compound & symmetry & case & method & remark & theoretical band gap [eV] & experiment \\
\hline
BaIrO4 & P-1 & - & DFT-HSE06 & - & 1.79 & - \\
KV2O4(IO3)3 & Ima2 & - & DFT-HSE06 & - & 2.80 & - \\
monoclinic LaAgSe₂ & No. 6 & - & DFT-HSE06 & - & 0.59 & - \\
orthorhombic Cs₂CaMgAg₂S₄ & No. 21 & - & DFT-HSE06 & - & 3.51 & - \\
monoclinic Ti₃Al₇ & No. 12 & - & DFT-HSE06 & - & 0.00 & - \\
trigonal ScHfSnN & No. 164 & - & r2SCAN+SOC & - & 0.00 & - \\
LaI₃ & - & atomically thin sheet & EV93 & - & 2.32 & - \\
rhombohedral Y₃Ag₃TiS₈ & No. 166 & - & DFT-r2SCAN & - & 0.90 & - \\
triclinic Rb₂SrPuBr₈ & No. 2 & - & r2SCAN+U & - & 1.00 & - \\
orthorhombic MoAl₂ & No. 65 & - & DFT-HSE06 & - & 0.00 & MoAl2 (phase not stated): band gap 0 eV (metallic, no gap) \\
monoclinic Ca₂AlVO₆ & No. 12 & - & DFT-HSE06 & - & 2.80 & - \\
monoclinic Ba₂Cd(HPO₄)₂(H₂PO₄)₂ & No. 14 & - & DFT-HSE06 & - & 6.59 & - \\
orthorhombic CaCuAsO₄ & No. 74 & - & DFT-HSE06 & - & 2.99 & - \\
TiCuGaAl & Pmmm & on the lattice of HfCuGaAl & HSE12s & - & 0.00 & - \\
tetragonal NaNi₂AlSe₄ & No. 121 & - & vdW-DF & - & 0.00 & - \\
monoclinic Ra₃Mg₂Sb₄ & No. 12 & - & r2SCAN+rVV10 & - & 0.00 & - \\
hexagonal V₃Cu₄ & No. 191 & - & DFT (LDA) & - & 0.00 & - \\
orthorhombic SnSeTe & No. 71 & at a pressure of 4.5 GPa & HISS & - & 0.00 & - \\
rhombohedral Cd₃Be₂Se₂Te₃ & No. 160 & - & DFT-HSE06 & - & 1.29 & - \\
C8H16Br4S2Te & P21/c & - & DFT-HSE06 & - & 2.62 & - \\
tetragonal VMnPt₄Al₂ & No. 99 & - & DFT-HSE06 & - & 0.00 & - \\
Ga4PAsSb2 & Pmm2 & - & mTASK & - & 0.88 & - \\
triclinic Ca₄C₃S & No. 1 & - & DFT-HSE06 & - & 0.23 & - \\
monoclinic C₆H₄BrNO & No. 4 & - & HSE06+D3 & doubtful: it relaxed to a cell whose proportions differ from the given one's by over 8% & 2.56 & - \\
Ba4Y2Cu7O15 & Cmmm & - & DFT-HSE06 & - & 0.00 & - \\
monoclinic B₄C & No. 5 & - & DD-r2SCANH & - & 4.14 & B4C (icosahedral, R-3m): band gap 2.0 eV \\
orthorhombic AgIn₃SbAsSe₂ & No. 25 & superlattice with 1/1 periodicity & DFT-PBEsol & - & 0.00 & - \\
L12 TaCo3 & Pm-3m & +1.5% uniaxial strain along [111] & DFT-PBEsol & - & 0.00 & - \\
tetragonal MnCo₃Ga₂ & No. 123 & - & PBEsol+DMFT & - & 0.00 & - \\
zircon-type YAsO₄ & - & - & DFT-PBEsol & - & 3.79 & - \\
monoclinic Bi₃InS₆ & No. 11 & - & G0W0 with spin-orbit coupling & - & 1.75 & - \\
monoclinic CsAgInBr₆ & No. 5 & - & DFT-HSE06 & - & 1.20 & - \\